Calculated properties

compound; symmetry; case; theory; result
CuRuAlCo; I4/mmm; -; PBEsol+DMFT; Sommerfeld coefficient γ 27.904 mJ/(mol K²)
Ir₂NiV₃; Cmmm; -; r2SCAN; "hull distance 48 meV per atom; E_coh 5.95 eV atom⁻¹; density of states at the Fermi energy 0.85 per eV per atom; Sommerfeld parameter γ from the bare DOS at EF 12.00 mJ/(mol K²); density ρ 12.67 g cm⁻³; SOC-corrected formation energy -0.465 eV atom⁻¹"
PtIr₃Sr₂Ge₄; P4̄m2; -; r2SCAN; "hull distance 78 meV per atom; E_coh 5.29 eV atom⁻¹; density of states at the Fermi energy 0.57 per eV per atom; Sommerfeld parameter γ from the bare DOS at EF 13.4 mJ/(mol K²); density ρ 10.86 g cm⁻³; SOC-corrected formation energy -0.663 eV atom⁻¹"
Ni7Pt2Cu; P-1; -; r2SCAN; "hull distance 38 meV per atom; E_coh 4.82 eV atom⁻¹; density of states at the Fermi energy 0.83 per eV per atom; Sommerfeld parameter γ from the bare DOS at EF 19.6 mJ/(mol K²); density ρ 12.19 g cm⁻³; SOC-corrected formation energy -0.041 eV atom⁻¹"
Ga₂Pd₂ScLa; -; slab cut parallel to the (101̄0) plane, roughly 12 angstroms thick; PBEsol+DMFT; Sommerfeld coefficient γ 11.028 mJ/(mol K²)
Co2Ge; Pnma; -; r2SCAN+DMFT at 600 K with a fixed double counting; "magnetic-ion PDOS normalized to the total DOS at the poorer DMFT gap edge (0 when the gap is absent or determined by a wide band) 0.00 %; electronic heat capacity coefficient by DMFT 17.46 mJ/(mol K²)"
Pt₃Co₂Cr; Cmmm; -; r2SCAN; "hull distance 44 meV per atom; E_coh 5.22 eV atom⁻¹; density of states at the Fermi energy 0.54 per eV per atom; Sommerfeld parameter γ from the bare DOS at EF 7.62 mJ/(mol K²); density ρ 15.15 g cm⁻³; SOC-corrected formation energy -0.212 eV atom⁻¹"
Zn₂La₂SbAsO₂; P4mm; -; r2SCAN; "CV at 50 K 64.0 J/(mol K); CV at 100 K 123.2 J/(mol K); CV at 200 K 168.8 J/(mol K); CV at 298 K 183.2 J/(mol K); CV at 600 K 195.2 J/(mol K); CV at 1000 K 197.6 J/(mol K)"
Bi₂AuCs; P2/m; -; r2SCAN+rVV10; "hull distance 0.0 meV per atom; E_coh 2.73 eV atom⁻¹; density of states at the Fermi energy 0.28 per eV per atom; Sommerfeld parameter γ from the bare DOS at EF 2.64 mJ/(mol K²); density ρ 8.36 g cm⁻³; SOC-corrected formation energy -0.302 eV atom⁻¹"
YScRh; Pnma; -; r2SCAN; "hull distance 0.0 meV per atom; E_coh 5.25 eV atom⁻¹; density of states at the Fermi energy 0.74 per eV per atom; Sommerfeld parameter γ from the bare DOS at EF 5.25 mJ/(mol K²); density ρ 5.92 g cm⁻³"
TiHfSi₂; Pmn2₁; -; r2SCAN; "hull distance 11 meV per atom; E_coh 5.91 eV atom⁻¹; density of states at the Fermi energy 0.23 per eV per atom; Sommerfeld parameter γ from the bare DOS at EF 2.12 mJ/(mol K²); density ρ 7.40 g cm⁻³; SOC-corrected formation energy -0.819 eV atom⁻¹"
Ni₂PtTe₃SeS₂; P1; -; PBEsol+DMFT; Sommerfeld coefficient γ 9.297 mJ/(mol K²)
YBaS₂; R3m; -; r2SCAN+rVV10; "hull distance 86 meV per atom; E_coh 5.47 eV atom⁻¹; density of states at the Fermi energy 0.54 per eV per atom; Sommerfeld parameter γ from the bare DOS at EF 5.12 mJ/(mol K²); density ρ 4.68 g cm⁻³"
AlMoPt6; P4/mmm; -; PBEsol+DMFT; Sommerfeld coefficient γ 17.408 mJ/(mol K²)
MgNi14Cu; Amm2; -; r2SCAN; "hull distance 59 meV per atom; E_coh 4.39 eV atom⁻¹; density of states at the Fermi energy 1.03 per eV per atom; Sommerfeld parameter γ from the bare DOS at EF 38.7 mJ/(mol K²); density ρ 8.68 g cm⁻³"
NaLiSi₂O₅·2H₂O; C2/c; -; r2SCAN; "vibrational entropy at 50 K 12 J/(mol K); vibrational entropy at 100 K 50 J/(mol K); vibrational entropy at 200 K 136 J/(mol K); vibrational entropy at 298 K 213 J/(mol K); vibrational entropy at 600 K 393 J/(mol K); vibrational entropy at 1000 K 549 J/(mol K)"
Cu₂NiPd; R3̄m; (112̄0) slab, 3.9 Å slab; PBEsol+DMFT; Sommerfeld coefficient γ 24.752 mJ/(mol K²)
CaNi3As2; C2/m; -; r2SCAN; "hull distance 0.0 meV per atom; E_coh 4.27 eV atom⁻¹; density of states at the Fermi energy 0.53 per eV per atom; Sommerfeld parameter γ from the bare DOS at EF 7.44 mJ/(mol K²); density ρ 6.82 g cm⁻³"
VGe₂; I4/mmm; [001]–[110] shear strain: +5.4%; PBEsol+DMFT; Sommerfeld coefficient γ 3.750 mJ/(mol K²)
Pt5ZnP; P4/mmm; -; r2SCAN; "CV at 50 K 69.3 J/(mol K); CV at 100 K 123.9 J/(mol K); CV at 200 K 157.5 J/(mol K); CV at 298 K 165.9 J/(mol K); CV at 600 K 172.2 J/(mol K); CV at 1000 K 173.6 J/(mol K)"
SrBaNF; R3m; -; r2SCAN; "CV at 50 K 30.4 J/(mol K); CV at 100 K 62.4 J/(mol K); CV at 200 K 85.2 J/(mol K); CV at 298 K 92.4 J/(mol K); CV at 600 K 98.0 J/(mol K); CV at 1000 K 99.2 J/(mol K)"
Sn₂In₃RuCa₃; P6̄2m; -; r2SCAN; "hull distance 98 meV per atom; E_coh 3.39 eV atom⁻¹; density of states at the Fermi energy 0.64 per eV per atom; Sommerfeld parameter γ from the bare DOS at EF 13.59 mJ/(mol K²); density ρ 5.88 g cm⁻³; SOC-corrected formation energy -0.473 eV atom⁻¹"
InPtMg₂La; I4mm; -; r2SCAN; "hull distance 62 meV per atom; E_coh 3.77 eV atom⁻¹; density of states at the Fermi energy 0.51 per eV per atom; Sommerfeld parameter γ from the bare DOS at EF 5.95 mJ/(mol K²); density ρ 6.90 g cm⁻³; SOC-corrected formation energy -0.673 eV atom⁻¹"
CoVSrP₂; I4̄m2; -; PBEsol+DMFT; Sommerfeld coefficient γ 19.520 mJ/(mol K²)
layered hexagonal MoMgN₂; -; at p = 12 GPa; PBEsol; S(298.15 K) 45.16 J/(mol K)
Al₂In₄La₃; C2/m; -; r2SCAN; "hull distance 28 meV per atom; E_coh 3.77 eV atom⁻¹; density of states at the Fermi energy 0.47 per eV per atom; Sommerfeld parameter γ from the bare DOS at EF 9.90 mJ/(mol K²); density ρ 6.35 g cm⁻³"
Bi₂Zr₃Sb; Cmcm; -; r2SCAN+rVV10; "hull distance 0.0 meV per atom; E_coh 4.94 eV atom⁻¹; density of states at the Fermi energy 0.56 per eV per atom; Sommerfeld parameter γ from the bare DOS at EF 7.92 mJ/(mol K²); density ρ 9.20 g cm⁻³; SOC-corrected formation energy -0.615 eV atom⁻¹"
Ba3Ti2O6; I4/mmm; -; PBEsol+DMFT; Sommerfeld coefficient γ 16.13 mJ/(mol K²)
Fe4InSb12; Im-3; -; r2SCAN; "hull distance 78 meV per atom; E_coh 2.99 eV atom⁻¹; density of states at the Fermi energy 0.21 per eV per atom; Sommerfeld parameter γ from the bare DOS at EF 8.3 mJ/(mol K²); density ρ 7.56 g cm⁻³; SOC-corrected formation energy 0.052 eV atom⁻¹"
La3IrPd; P-1; -; r2SCAN; "hull distance 56 meV per atom; E_coh 5.30 eV atom⁻¹; density of states at the Fermi energy 0.90 per eV per atom; Sommerfeld parameter γ from the bare DOS at EF 10.55 mJ/(mol K²); density ρ 8.10 g cm⁻³; SOC-corrected formation energy -0.680 eV atom⁻¹"
CuCo7; P-6m2; -; PBEsol+DMFT; Sommerfeld coefficient γ 139.84 mJ/(mol K²)
Sn₄In₃AuBa₂; P4̄m2; -; r2SCAN; "hull distance 64 meV per atom; E_coh 3.24 eV atom⁻¹; density of states at the Fermi energy 0.32 per eV per atom; Sommerfeld parameter γ from the bare DOS at EF 7.5 mJ/(mol K²); density ρ 7.10 g cm⁻³; SOC-corrected formation energy -0.473 eV atom⁻¹"